Na4YbGe2Se6 (C2)
functional: r2SCAN
electron occupation of the 4p subshell per selenium atom: 4.8
mean energy of the filled selenium 4p states measured from the valence band edge: -3.70 eV